Simulation summary

1. Er4Si3 (I-43d, No. 220), temperature: 300, mass of: Si, mass: 87.5: Boltzmann equation in the hybrid HSE06, with Si's mass set to 87.5 mean width of the phonons, as a share of their frequency, at 300 K by the Boltzmann equation in HSE06, with one element's mass changed 1.08 %, share of the lattice thermal conductivity that is tunnelling between modes at 300 K by the Boltzmann equation in HSE06, with one element's mass changed 7.13 %, share of the heat-carrying phonons' scattering that is by four-phonon collisions at 300 K by the Boltzmann equation in HSE06, with one element's mass changed 4.8 %, free path beyond which half of the heat is carried at 300 K by the Boltzmann equation in HSE06, with one element's mass changed 26.6 nm